1. CdSbO2Br(010) (space group Cmcm): r2SCAN specific surface energy 0.2 J m⁻²
2. RhLaBN(001) (space group P4/nmm), 7.5 Å film: r²SCAN+SOC (remark: doubtful: it includes the strain energy of another functional's geometry) specific surface energy 1.0 J m⁻²
3. AlZr2N MAX phase(10-11): r2SCAN specific surface energy 1.7 J m⁻²
4. NbTlI3Br2Cl(121) (space group P1): r²SCAN+rVV10 specific surface energy 0.1 J m⁻²